First-principles data

With HSE06, we obtain for GaKGeSe<sub>4</sub> [I-4] a heat of formation of -0.7 eV/atom.

Calculations on Mg2AgAlSe4 [I-42m] (+1.6% biaxial strain in the (001) plane) with LDA yield a volume per atom of 24 Å^3/atom.

Calculations on TaTe<sub>5</sub> [Cmcm] with r2SCAN+rVV10 (remark: metallic, and in good metals electrons carry most of the heat) yield a ratio of bulk to shear moduli (K/G) of 1.89, a longitudinal sound velocity of 2.32 km/s, a S-wave velocity V<sub>S</sub> of 1.29 km/s, an average sound velocity of 1.44 km/s, a θ<sub>D</sub> of 136 K and a κ<sub>min</sub> of 0.27 W/mK.

Calculations on CsAuBr4 [C2/c] with r2SCAN+rVV10 yield an E_above_hull of 0.0 meV per atom, a cohesion energy of 2.63 eV/atom, a density of 5.12 g/cm^3 and a formation enthalpy with spin-orbit coupling of -0.883 eV/atom.